B2 RuTi [Pm-3m] was studied in PET-OMAD-S (machine-learned potential), where its unit cell volume equals 28.21 Å³ and its number of formula units Z equals 1.
Within MACE-MPA-0+D3(BJ) (machine-learned potential), NaLiN2O6 [R-3] is found to have a unit cell volume (hexagonal axes) of 335.9 Å³ and a number of formula units Z of 3.